Q: What does r²SCAN give for a neutral vacant Si site (Va_Si) in calcium magnesium orthosilicate olivine (Si-rich)?
A: The E_form is 13.05 eV.

Q: What does r²SCAN give for Ni2CoGe4 [No. 12]?
A: The average volume per atom is 14.0 Å^3/atom.

Task: estimate the r²SCAN+rVV10 result for tantalum trisulfide [No. 11] (absolute temperature 600 K).
Answer: a-axis phonon thermal conductivity κ_ph 1.5 W m-1 K-1, lattice thermal conductivity along the b axis 5.8 W m-1 K-1 and LTC along the c-axis 1.5 W m-1 K-1

Q: What does r²SCAN with HSE06 band edges give for a Si-on-Ga antisite defect (Si_Ga) in Ga2MgSiN4 [No. 121]?
A: The (0/1+) charge transition level above the VBM is 4.15 eV and the donor ionization energy (0/1+) is 0.05 eV.